Within r2SCAN+rVV10, orthorhombic La₂TiO₅ (temperature: 300) is found to have a lattice thermal conductivity along c at 300 K by the Boltzmann equation in r2SCAN of 2.02 W/(m K).